Ba2PrRuO6 (space group C2/m) / r²SCAN shifted to the HSE06 gap (remark: 4f levels left out) / theoretical onset above band gap: 0.64 eV / onset of direct absorption at 10 per μm: 3.07 eV / direct absorption at 589 nm: 0.00 per μm / efficiency of an ideal solar cell 0.5 μm thick by direct absorption: 5.0 %
NiRhPdGa (space group #216) / r2SCAN / electrons per atom (filled shells, Ga 4s): 1.2 / band centre from the Fermi level (filled shells, Ga 4s): -7.36 eV / electrons per atom (filled shells, Ga 4p): 2.2 / band centre from the Fermi level (filled shells, Ga 4p): -4.10 eV
Li₂TaN₂F (space group #59) / r2SCAN / nearest neighbours (Ta–N): 1.98 Å / nearest neighbours (Li–F): 2.03 Å
YSc(BO₃)₂ (space group #148), at T = 300 K / r2SCAN / lattice thermal conductivity (a): 9.3 W/(m K) / lattice thermal conductivity (b): 9.3 W/(m K) / lattice thermal conductivity (c): 7.6 W/(m K)
Hf2B3 (space group Cmcm) / r2SCAN (remark: metallic, and in good metals electrons carry most of the heat) / electronic thermal conductivity by Wiedemann Franz at 300 K (PBEsol): 43 W/(m K) / bulk over shear modulus: 1.08 / longitudinal sound speed: 6.65 km/s / transverse sound speed: 4.28 km/s / mean sound speed: 4.70 km/s / Debye temperature: 628 K / minimum lattice thermal conductivity: 1.7 W/(m K)
Cu₃AsS₄(010)/CaPtO₃(010) junction / r²SCAN+rVV10 / shortest distance across: 2.76 Å / interface dipole: 3.33 eV
Sc₂PtSi₃ (space group #69) / r2SCAN / bulk modulus: 123 GPa
MgCd₄Te₅ (space group #119), (0 0 1) face, half a plane of Cd termination above Te, Cd, Te and Mg, from the bulk band edges / r²SCAN+rVV10 / surface ionization energy: 5.40 eV